Cd4HgS5 in I-4 | PET-OMAD-S (machine-learned potential) | volume of the unit cell: 496.9 Å³ | number of formula units Z: 2 | volume per atom: 24.85 Å³
orthorhombic Pd1 Pt3 in Cmmm | AM05 | cell volume: 117.7 Å³ | number of atoms in the cell: 8 | volume per atom: 14.72 Å³
B2 ScPt in Pm-3m | B3LYP | unit cell volume (2 atoms): 36.72 Å³ | volume per atom: 18.36 Å³
hexagonal As1 C2 Sb1 Ta4 in P-6m2 | r2SCAN meta-GGA | unit cell volume: 119.8 Å³ | number of formula units Z: 1 | volume per atom: 14.97 Å³
rhombohedral Cr9 Hf2 Sc1 in R-3m | DFT (PBEsol) | conventional cell volume (hexagonal axes, 36 atoms): 498.1 Å³
CdTiO3 in R-3c | DFT (PBEsol) | unit-cell volume (hexagonal axes, Z = 6): 330.9 Å³ | volume per atom: 11.03 Å³
orthorhombic Al5 B2 P7 in Imm2 | PET-OMat-S+D3(BJ) (machine-learned potential) | unit cell volume: 487.9 Å³ | number of formula units Z: 2
orthorhombic Ca1 Ga2 Mg5 in Immm | r2SCAN meta-GGA | volume of the unit cell (16 atoms): 364.4 Å³
tetragonal Ag1 K1 O1 in P4/nmm | r2SCAN meta-GGA | cell volume V (6 atoms): 102.5 Å³
monoclinic Hf3 Se4 Te4 Zr1 in Cm | PBE+D3(BJ) | cell volume V: 638.7 Å³ | number of atoms in the cell: 24
monoclinic Cd3 S2 Sb3 Sc3 Se1 in Cm | DFT (PBEsol) | unit cell volume: 712.5 Å³ | number of formula units Z: 2
rhombohedral Al1 Ga1 S6 Zn3 in R3m | rVV10 | conventional cell volume (hexagonal axes, 33 atoms): 664.6 Å³
NiSi2 in Fm-3m | GFN1-xTB (tight binding) | volume of the conventional unit cell: 179.7 Å³ | number of atoms in the cell: 12 | volume per atom: 14.97 Å³
HfSe2 in R-3m | HSE06+D3(BJ) | unit-cell volume (hexagonal axes): 216.8 Å³ | number of atoms in the cell: 9
triclinic Ni1 O6 Sc3 in P-1 | HSE06 hybrid DFT | cell volume V: 222.6 Å³ | number of atoms in the cell: 20
orthorhombic Co3 Cu3 Sn2 in Pmmm | DFT (PBEsol) | conventional cell volume: 102.9 Å³ | number of atoms in the cell: 8
CsPbI<sub>2</sub>Br perovskite in P4/mmm | PET-OMAD-S (machine-learned potential) | volume of the conventional unit cell (Z = 1): 229.3 Å³ | volume per atom: 45.87 Å³
trigonal Au1 Cu1 Pb2 Sm2 in P3m1 | DFT (PBEsol) | unit cell volume: 142.0 Å³ | number of atoms in the cell: 6
gamma′-Fe<sub>4</sub>N in Pm-3m | AM05 | unit cell volume (Z = 1): 49.70 Å³
trigonal Au1 Fr1 K1 Li1 Te2 in P3m1 | PET-MAD-S 1.6 (machine-learned potential) | cell volume V: 206.6 Å³ | number of formula units Z: 1
ScRhO3 in P21/c | r2SCAN meta-GGA | unit cell volume: 214.4 Å³ | number of formula units Z: 4
orthorhombic Pt5 V1 in Cmmm | PET-OMat-S (machine-learned potential) | volume of the unit cell (12 atoms): 182.1 Å³
tetragonal Co1 Mn4 Nb5 in P4/mmm | r2SCAN meta-GGA | unit-cell volume (Z = 1): 142.8 Å³
beta-LiAl in Fd-3m | r2SCAN meta-GGA | cell volume: 255.2 Å³ | number of formula units Z: 8 | volume per atom: 15.95 Å³